Simulation summary

1. half-Heusler HfPtGe: DFT-r2SCAN bulk-to-shear modulus ratio 2.42, longitudinal sound velocity 4.46 km s⁻¹, transverse sound velocity 2.30 km s⁻¹, mean sound velocity vm 2.58 km s⁻¹, Debye temperature θD 286 K, minimal lattice thermal conductivity (k_min) 0.70 W/(m·K)
2. Pd2SbTe (space group P-6m2, no. 187): DFT-r2SCAN (remark: metallic, and in good metals electrons carry most of the heat) bulk-to-shear modulus ratio 3.79, longitudinal sound velocity 4.03 km s⁻¹, transverse sound velocity 1.78 km s⁻¹, mean sound velocity vm 2.01 km s⁻¹, Debye temperature θD 216 K, minimal lattice thermal conductivity (k_min) 0.55 W/(m·K)
3. FeVO3 (space group P21/c, no. 14): r²SCAN+U bulk-to-shear modulus ratio 2.78, longitudinal sound velocity 7.10 km s⁻¹, transverse sound velocity 3.50 km s⁻¹, mean sound velocity vm 3.93 km s⁻¹, Debye temperature θD 532 K, minimal lattice thermal conductivity (k_min) 1.6 W/(m·K)
4. BaNi(CO3)2 (space group R-3, no. 148): r²SCAN+U bulk-to-shear modulus ratio 2.90, longitudinal sound velocity 5.41 km s⁻¹, transverse sound velocity 2.63 km s⁻¹, mean sound velocity vm 2.96 km s⁻¹, Debye temperature θD 381 K, minimal lattice thermal conductivity (k_min) 1.1 W/(m·K)
5. Sc2(SeO3)2(SeO4) (space group P21/c): DFT-r2SCAN bulk-to-shear modulus ratio 1.70, longitudinal sound velocity 5.04 km s⁻¹, transverse sound velocity 2.90 km s⁻¹, mean sound velocity vm 3.22 km s⁻¹, Debye temperature θD 391 K, minimal lattice thermal conductivity (k_min) 1.0 W/(m·K)
6. HfMnCo2Ir2Ga2 (space group P-4m2, no. 115): DFT-r2SCAN (remark: metallic, and in good metals electrons carry most of the heat) bulk-to-shear modulus ratio 2.42, longitudinal sound velocity 4.85 km s⁻¹, transverse sound velocity 2.50 km s⁻¹, mean sound velocity vm 2.80 km s⁻¹, Debye temperature θD 348 K, minimal lattice thermal conductivity (k_min) 0.95 W/(m·K)
7. Ta3W3Mo2 (space group Immm, no. 71): DFT-r2SCAN (remark: metallic, and in good metals electrons carry most of the heat) bulk-to-shear modulus ratio 2.44, longitudinal sound velocity 5.02 km s⁻¹, transverse sound velocity 2.58 km s⁻¹, mean sound velocity vm 2.89 km s⁻¹, Debye temperature θD 338 K, minimal lattice thermal conductivity (k_min) 0.87 W/(m·K)
8. CaYRhPd (space group P4mm, no. 99): DFT-r2SCAN (remark: metallic, and in good metals electrons carry most of the heat) bulk-to-shear modulus ratio 2.49, longitudinal sound velocity 4.21 km s⁻¹, transverse sound velocity 2.15 km s⁻¹, mean sound velocity vm 2.41 km s⁻¹, Debye temperature θD 261 K, minimal lattice thermal conductivity (k_min) 0.63 W/(m·K)
9. La3GeN (space group Pm-3m, no. 221): r²SCAN+rVV10 (remark: metallic, and in good metals electrons carry most of the heat) bulk-to-shear modulus ratio 1.78, longitudinal sound velocity 4.56 km s⁻¹, transverse sound velocity 2.58 km s⁻¹, mean sound velocity vm 2.87 km s⁻¹, Debye temperature θD 292 K, minimal lattice thermal conductivity (k_min) 0.63 W/(m·K)
10. cubic antiperovskite Rb3OBr: r²SCAN+rVV10 bulk-to-shear modulus ratio 1.73, longitudinal sound velocity 3.19 km s⁻¹, transverse sound velocity 1.82 km s⁻¹, mean sound velocity vm 2.03 km s⁻¹, Debye temperature θD 190 K, minimal lattice thermal conductivity (k_min) 0.38 W/(m·K)
11. Sc3Cu2Ag3 (space group P-62m, no. 189): DFT-r2SCAN (remark: metallic, and in good metals electrons carry most of the heat) bulk-to-shear modulus ratio 2.51, longitudinal sound velocity 4.55 km s⁻¹, transverse sound velocity 2.32 km s⁻¹, mean sound velocity vm 2.60 km s⁻¹, Debye temperature θD 296 K, minimal lattice thermal conductivity (k_min) 0.75 W/(m·K)
12. YAl7N8 (space group Cm, no. 8): DFT-r2SCAN bulk-to-shear modulus ratio 2.02, longitudinal sound velocity 9.33 km s⁻¹, transverse sound velocity 5.10 km s⁻¹, mean sound velocity vm 5.68 km s⁻¹, Debye temperature θD 754 K, minimal lattice thermal conductivity (k_min) 2.2 W/(m·K)
13. LaScGa4 (space group P6/mmm, no. 191): DFT-r2SCAN (remark: metallic, and in good metals electrons carry most of the heat) bulk-to-shear modulus ratio 1.88, longitudinal sound velocity 4.55 km s⁻¹, transverse sound velocity 2.54 km s⁻¹, mean sound velocity vm 2.83 km s⁻¹, Debye temperature θD 309 K, minimal lattice thermal conductivity (k_min) 0.72 W/(m·K)
14. La2NiIr3Ga4 (space group P-4m2, no. 115): DFT-r2SCAN (remark: metallic, and in good metals electrons carry most of the heat) bulk-to-shear modulus ratio 4.31, longitudinal sound velocity 4.07 km s⁻¹, transverse sound velocity 1.71 km s⁻¹, mean sound velocity vm 1.94 km s⁻¹, Debye temperature θD 218 K, minimal lattice thermal conductivity (k_min) 0.59 W/(m·K)
15. MgTa4Rh5 (space group P4/mmm, no. 123): DFT-r2SCAN (remark: metallic, and in good metals electrons carry most of the heat) bulk-to-shear modulus ratio 2.80, longitudinal sound velocity 4.73 km s⁻¹, transverse sound velocity 2.33 km s⁻¹, mean sound velocity vm 2.61 km s⁻¹, Debye temperature θD 312 K, minimal lattice thermal conductivity (k_min) 0.84 W/(m·K)
16. Pt7ZnBi2P2 (space group I4/mmm, no. 139): DFT-r2SCAN (remark: metallic, and in good metals electrons carry most of the heat) bulk-to-shear modulus ratio 2.98, longitudinal sound velocity 3.93 km s⁻¹, transverse sound velocity 1.89 km s⁻¹, mean sound velocity vm 2.13 km s⁻¹, Debye temperature θD 239 K, minimal lattice thermal conductivity (k_min) 0.61 W/(m·K)